wurtzite GaN, Ge-on-Ga substitution adjacent to a N-site vacancy
functional: HSE06 hybrid DFT
remark: shallow levels aren't counted
highest stable charge: 2 e
lowest stable charge: 0 e

zinc-blende ZnS (space group #216), Al-on-Zn substitution adjacent to a S-site vacancy
functional: HSE06 hybrid DFT
remark: shallow levels aren't counted
highest stable charge: 3 e
lowest stable charge: -1 e

zincite (ZnO), S-on-O substitution
functional: HSE06 hybrid DFT
remark: the host may rearrange around S_O(+2); shallow levels aren't counted
highest stable charge: 2 e

monoclinic ZrO2, Ge-on-Zr substitution adjacent to a N-on-O substitution
functional: HSE06 hybrid DFT
remark: the host may rearrange around Ge_Zr–N_O(+7); Ge_Zr–N_O(+7) may not be converged; shallow levels aren't counted
highest stable charge: 7 e

zinc-blende SiC, B-on-Si substitution adjacent to a Si-site vacancy
functional: HSE06 hybrid DFT
remark: B_Si–v_Si(0) can rearrange into a lower defect; B_Si–v_Si can rearrange into a lower defect; shallow levels aren't counted
highest stable charge: 0 e

A-La2O3, Hf-on-La substitution adjacent to a Sr-on-La substitution
functional: HSE06 hybrid DFT
remark: shallow levels aren't counted
highest stable charge: 1 e
lowest stable charge: -2 e

cuprite (Cu2O), Cl-on-O substitution adjacent to H at an interstitial site
functional: HSE06 hybrid DFT
remark: shallow levels aren't counted
highest stable charge: 2 e
lowest stable charge: -2 e

rutile (TiO2), Ga-on-Ti substitution adjacent to an O-site vacancy
functional: HSE06 hybrid DFT
remark: sensitive to the host's soft mode; shallow levels aren't counted
highest stable charge: 2 e
lowest stable charge: 0 e

ferroelectric orthorhombic HfO2, O interstitial
functional: HSE06 hybrid DFT
remark: the host may rearrange around O_i(+2); shallow levels aren't counted
highest stable charge: 2 e

h-BN (space group P63/mmc), C on B's site next to N on B's site
functional: HSE06 hybrid DFT
remark: shallow levels aren't counted
highest stable charge: 2 e

romarchite (SnO), O-site vacancy
functional: HSE06 hybrid DFT
remark: shallow levels aren't counted
highest stable charge: 2 e
lowest stable charge: 0 e

cubic GaAs, Cu-on-Ga substitution
functional: HSE06 hybrid DFT
remark: shallow levels aren't counted
highest stable charge: 0 e
lowest stable charge: -2 e